Simulation summary

KBeCmF6 (P21/m) by r²SCAN → modulus of the beryllium nuclear quadrupole coupling e²Qq/h 0.086 MHz, maximum beryllium nuclear quadrupole resonance (NQR) frequency 0.049 MHz
monoclinic Na2U2HfSe6 (C2/m) by r²SCAN+rVV10 → modulus of the hafnium nuclear quadrupole coupling e²Qq/h 425 MHz, maximum hafnium nuclear quadrupole resonance (NQR) frequency 88.0 MHz
tetragonal Ta4CoNi (I422) by r²SCAN → modulus of the cobalt nuclear quadrupole coupling e²Qq/h 24.0 MHz, maximum cobalt nuclear quadrupole resonance (NQR) frequency 5.13 MHz, EFG tensor eigenvalue V_zz for Ni 2.13 ×10²¹ V/m², Ni quadrupolar asymmetry parameter η_Q 0.00, modulus of the nickel nuclear quadrupole coupling e²Qq/h 8.36 MHz, maximum nickel nuclear quadrupole resonance (NQR) frequency 4.18 MHz
monoclinic Hf4NiCuAs2 (Pm) by r²SCAN → modulus of the copper nuclear quadrupole coupling e²Qq/h 19.3 MHz, maximum copper nuclear quadrupole resonance (NQR) frequency 10.7 MHz
orthorhombic CsLaCdS3 (Cmcm) by r²SCAN+rVV10 → modulus of the lanthanum nuclear quadrupole coupling e²Qq/h 30.5 MHz, maximum lanthanum nuclear quadrupole resonance (NQR) frequency 6.10 MHz, EFG tensor eigenvalue V_zz for Cd -9.42 ×10²¹ V/m², Cd quadrupolar asymmetry parameter η_Q 0.16
monoclinic ordered AuI0.5Br0.5 (P2/c) by r²SCAN+rVV10 → modulus of the bromine nuclear quadrupole coupling e²Qq/h 277 MHz, maximum bromine nuclear quadrupole resonance (NQR) frequency 148 MHz
orthorhombic GaTi2V2S8 (Imm2) by r²SCAN → modulus of the titanium nuclear quadrupole coupling e²Qq/h 11.6 MHz, maximum titanium nuclear quadrupole resonance (NQR) frequency 2.46 MHz, EFG tensor eigenvalue V_zz for V -2.59 ×10²¹ V/m², V quadrupolar asymmetry parameter η_Q 0.73, modulus of the vanadium nuclear quadrupole coupling e²Qq/h 3.25 MHz, maximum vanadium nuclear quadrupole resonance (NQR) frequency 0.658 MHz
rhombohedral Rb8Au3OBr3 (R-3m) by r²SCAN+rVV10 → modulus of the bromine nuclear quadrupole coupling e²Qq/h 9.73 MHz, maximum bromine nuclear quadrupole resonance (NQR) frequency 4.89 MHz